DFT results

We ran PET-MAD, in a cluster expansion on structures that the potential relaxed and DFT didn't on BaMgSbAs in I4/mmm (pair: As Sb) (remark: or higher) and found that its temperature of full disorder by a learned potential's cluster expansion is 4000 K.